Computed values

MgSSe (31.25% Se)/HgCdS (18.75% Hg), coherently strained to (110)-oriented ZnSe by HSE06 + SOC -> conduction band offset (Hg$_{0.1875}$Cd$_{0.8125}$S relative to MgS$_{0.6875}$Se$_{0.3125}$) -1.482 eV, valence band offset (MgS$_{0.6875}$Se$_{0.3125}$ relative to Hg$_{0.1875}$Cd$_{0.8125}$S) -0.857 eV, calculated E$_{g}$(MgS$_{0.6875}$Se$_{0.3125}$) 3.992 eV, calculated E$_{g}$(Hg$_{0.1875}$Cd$_{0.8125}$S) 1.653 eV
Sr$_{0.5}$Pb$_{0.5}$ZrO$_{3}$/BiInO$_{3}$, coherently strained to (001)-oriented BiInO$_{3}$ by a dielectric-dependent hybrid + SOC (remark: this method failed a lab check: barrier for electrons) -> conduction band offset (BiInO$_{3}$ relative to Sr$_{0.5}$Pb$_{0.5}$ZrO$_{3}$) -0.923 eV
InAsP (68.75% P)/InGaAs (37.5% In), coherently strained to (110)-oriented InP by HSE06 + SOC -> conduction band offset (In$_{0.375}$Ga$_{0.625}$As relative to InAs$_{0.3125}$P$_{0.6875}$) -0.212 eV, valence band offset (InAs$_{0.3125}$P$_{0.6875}$ relative to In$_{0.375}$Ga$_{0.625}$As) -0.256 eV, calculated E$_{g}$(InAs$_{0.3125}$P$_{0.6875}$) 1.043 eV, calculated E$_{g}$(In$_{0.375}$Ga$_{0.625}$As) 0.575 eV
GaP/InGaP (18.75% In), coherently strained to (001)-oriented GaP by HSE06 + SOC -> conduction band offset (In$_{0.1875}$Ga$_{0.8125}$P relative to GaP) -0.051 eV, valence band offset (GaP relative to In$_{0.1875}$Ga$_{0.8125}$P) -0.092 eV, calculated E$_{g}$(GaP) 2.218 eV, calculated E$_{g}$(In$_{0.1875}$Ga$_{0.8125}$P) 2.075 eV
KTa0.75Nb0.25O3/LaScO3 on LaScO3(001) by a dielectric-dependent hybrid + SOC (remark: this method failed a lab check: barrier for electrons) -> conduction band offset (LaScO$_{3}$ relative to KTa$_{0.75}$Nb$_{0.25}$O$_{3}$) 2.692 eV
In$_{0.25}$Al$_{0.75}$As$_{0.4375}$Sb$_{0.5625}$/AlSb, coherently strained to (001)-oriented Al$_{0.8125}$Ga$_{0.1875}$Sb by HSE06 + SOC -> conduction band offset (AlSb relative to In$_{0.25}$Al$_{0.75}$As$_{0.4375}$Sb$_{0.5625}$) 0.279 eV, valence band offset (In$_{0.25}$Al$_{0.75}$As$_{0.4375}$Sb$_{0.5625}$ relative to AlSb) -0.047 eV, calculated E$_{g}$(In$_{0.25}$Al$_{0.75}$As$_{0.4375}$Sb$_{0.5625}$) 1.294 eV, calculated E$_{g}$(AlSb) 1.526 eV
AlAs/GaAs on AlAs(001) by HSE06 + SOC -> conduction band offset (GaAs relative to AlAs) -0.118 eV, valence band offset (AlAs relative to GaAs) -0.603 eV, calculated E$_{g}$(AlAs) 1.992 eV, calculated E$_{g}$(GaAs) 1.271 eV; vs measured: the interface of GaAs with AlAs: conduction band offset 0.29 eV (AlAs's edge is the higher, 300 K), valence band offset 0.42 eV (GaAs's edge is the higher)
Ge0.875Sn0.125/Si0.78125Ge0.21875 on Si0.5Ge0.5(001) by HSE06 + SOC -> conduction band offset (Si$_{0.78125}$Ge$_{0.21875}$ relative to Ge$_{0.875}$Sn$_{0.125}$) -0.363 eV, valence band offset (Ge$_{0.875}$Sn$_{0.125}$ relative to Si$_{0.78125}$Ge$_{0.21875}$) 0.939 eV, calculated E$_{g}$(Si$_{0.78125}$Ge$_{0.21875}$) 0.870 eV
β-Al0.5Ga1.5O3/β-AlIn0.25Ga0.75O3 on β-AlIn0.25Ga0.75O3(−201) by a dielectric-dependent hybrid + SOC -> conduction band offset (β-AlIn$_{0.25}$Ga$_{0.75}$O$_{3}$ relative to β-Al$_{0.5}$Ga$_{1.5}$O$_{3}$) 0.302 eV, calculated E$_{g}$(β-Al$_{0.5}$Ga$_{1.5}$O$_{3}$) 5.459 eV, calculated E$_{g}$(β-AlIn$_{0.25}$Ga$_{0.75}$O$_{3}$) 5.769 eV
InAsSb (68.75% Sb)/In$_{0.625}$Al$_{0.3125}$Ga$_{0.0625}$Sb, coherently strained to (001)-oriented InAs$_{0.3125}$Sb$_{0.6875}$ by HSE06 + SOC (remark: a layer has next to no gap) -> conduction band offset (In$_{0.625}$Al$_{0.3125}$Ga$_{0.0625}$Sb relative to InAs$_{0.3125}$Sb$_{0.6875}$) 0.662 eV, valence band offset (InAs$_{0.3125}$Sb$_{0.6875}$ relative to In$_{0.625}$Al$_{0.3125}$Ga$_{0.0625}$Sb) 0.025 eV, calculated E$_{g}$(InAs$_{0.3125}$Sb$_{0.6875}$) -0.062 eV, calculated E$_{g}$(In$_{0.625}$Al$_{0.3125}$Ga$_{0.0625}$Sb) 0.625 eV
GaAsP (37.5% P)/Al$_{0.5625}$Ga$_{0.4375}$As$_{0.6875}$P$_{0.3125}$, coherently strained to (110)-oriented GaAs by HSE06 + SOC -> conduction band offset (Al$_{0.5625}$Ga$_{0.4375}$As$_{0.6875}$P$_{0.3125}$ relative to GaAs$_{0.625}$P$_{0.375}$) 0.114 eV, valence band offset (GaAs$_{0.625}$P$_{0.375}$ relative to Al$_{0.5625}$Ga$_{0.4375}$As$_{0.6875}$P$_{0.3125}$) 0.303 eV, calculated E$_{g}$(GaAs$_{0.625}$P$_{0.375}$) 1.548 eV, calculated E$_{g}$(Al$_{0.5625}$Ga$_{0.4375}$As$_{0.6875}$P$_{0.3125}$) 1.966 eV
InPSb (6.25% Sb)/AlAs$_{0.5625}$P$_{0.125}$Sb$_{0.3125}$, coherently strained to (001)-oriented In$_{0.4375}$Ga$_{0.5625}$As by HSE06 + SOC -> conduction band offset (AlAs$_{0.5625}$P$_{0.125}$Sb$_{0.3125}$ relative to InP$_{0.9375}$Sb$_{0.0625}$) 0.516 eV, valence band offset (InP$_{0.9375}$Sb$_{0.0625}$ relative to AlAs$_{0.5625}$P$_{0.125}$Sb$_{0.3125}$) -0.119 eV, calculated E$_{g}$(InP$_{0.9375}$Sb$_{0.0625}$) 1.116 eV, calculated E$_{g}$(AlAs$_{0.5625}$P$_{0.125}$Sb$_{0.3125}$) 1.513 eV
β-(Al0.625Ga0.375)2O3/β-(Al0.25Ga0.75)2O3, coherently strained to (−201)-oriented β-(Al0.625Ga0.375)2O3 by a dielectric-dependent hybrid + SOC -> conduction band offset (β-(Al0.25Ga0.75)2O3 relative to β-(Al0.625Ga0.375)2O3) -0.748 eV, calculated E$_{g}$(β-(Al0.625Ga0.375)2O3) 6.70 eV, calculated E$_{g}$(β-(Al0.25Ga0.75)2O3) 5.70 eV
K$_{0.5}$Ag$_{0.5}$TaO$_{3}$/CaZrO$_{3}$, coherently strained to (001)-oriented SrTiO$_{3}$ by a dielectric-dependent hybrid + SOC (remark: this method failed a lab check: barrier for electrons) -> conduction band offset (CaZrO$_{3}$ relative to K$_{0.5}$Ag$_{0.5}$TaO$_{3}$) 2.098 eV
InGaSb (6.25% In)/InAs, coherently strained to (110)-oriented GaSb by HSE06 + SOC -> conduction band offset (InAs relative to In$_{0.0625}$Ga$_{0.9375}$Sb) -0.882 eV, valence band offset (In$_{0.0625}$Ga$_{0.9375}$Sb relative to InAs) 0.626 eV, calculated E$_{g}$(In$_{0.0625}$Ga$_{0.9375}$Sb) 0.510 eV, calculated E$_{g}$(InAs) 0.253 eV
NaTa$_{0.25}$Nb$_{0.75}$O$_{3}$/SrTi$_{0.75}$Ge$_{0.25}$O$_{3}$, coherently strained to (001)-oriented KTa$_{0.5}$Nb$_{0.5}$O$_{3}$ by a dielectric-dependent hybrid + SOC (remark: this method failed a lab check: barrier for electrons) -> conduction band offset (SrTi$_{0.75}$Ge$_{0.25}$O$_{3}$ relative to NaTa$_{0.25}$Nb$_{0.75}$O$_{3}$) 0.428 eV